Computed values

Ac6NpO12 (space group R-3); r²SCAN (remark: the magnetic order is undecided); magnetic moment: 1.00 μB/formula unit
Ag2CdSiTe3S (space group Cm); r2SCAN+rVV10; magnetic moment: 0.00 μB/formula unit
Cu2O(SO4) (space group C2/m); r2SCAN+D4 (remark: in its own antiferromagnetic order); magnetic moment: 0.00 μB/formula unit
Rb2MoCl4Br2 (space group I4/mmm); r²SCAN (remark: another spin order may be lower); magnetic moment: 2.00 μB/formula unit
MnPtNi2 (space group C2/m); r2SCAN+rVV10 (remark: another spin order may be lower); magnetic moment: 5.42 μB/formula unit
TaBO4 (space group I4_1/amd); HSE; magnetic moment: 0.00 μB/formula unit
Sr2IrO4 (space group P2/m); SCAN+rVV10 (remark: another spin order may be lower); magnetic moment: 1.00 μB/formula unit
Ni3CdSnS2 (space group R-3m); r²SCAN; magnetic moment: 0.00 μB/formula unit
La3YCo2 (space group C2/m); r²SCAN; magnetic moment: 0.34 μB/formula unit
RbMn3F10 (space group Pmma); PBE+U (remark: another spin order may be lower); magnetic moment: 12.00 μB/formula unit
CsTiOSe (space group Pmm2); GGA-PBEsol (remark: another spin order may be lower); magnetic moment: 0.99 μB/formula unit
Ir2TiGa (space group Fm-3m); GGA-PBE; magnetic moment: 0.00 μB/formula unit
Sr5La3Mn4W4O24 (space group P1); r2SCAN+U; magnetic moment: 17.00 μB/formula unit
K3NiS2 (space group R-3c); r2SCANh (remark: the magnetic order is undecided); magnetic moment: 1.00 μB/formula unit
Sc2Au2In (space group P42/mnm); r²SCAN; magnetic moment: 0.00 μB/formula unit
Cu2ZnBSe3Br (space group Pmn2_1); HSE; magnetic moment: 0.00 μB/formula unit
Zn7BeTi8N16 (space group P1); r2SCANh; magnetic moment: 0.00 μB/formula unit
Na2AuSb (space group Cmcm); HSEsol; magnetic moment: 0.00 μB/formula unit
LiCa2NpSe4 (space group P2/m); r2SCAN+rVV10; magnetic moment: 4.0 μB/formula unit
A-type Eu2O3 (space group P-3m1); HSE; magnetic moment: 12.0 μB/formula unit
HfMo2ReS8 (space group P3m1); GGA-PBE (remark: doubtful: the smearing may have much effect on the result); magnetic moment: 0.00 μB/formula unit
Mn2Ni3Au3 (space group Pmmm); SOGGA11 (remark: another spin order may be lower); magnetic moment: 9.24 μB/formula unit
Cu2Al2Te3Se (space group C2); r²SCAN; magnetic moment: 0.00 μB/formula unit
PbIn2O5 (space group Pnma); HSE; magnetic moment: 0.00 μB/formula unit